Calculated properties

MACE-MPA-0 (machine-learned potential) predicts that Ni3Sn3Bi in Cm has a unit-cell volume (14 atoms) of 267.4 Å³.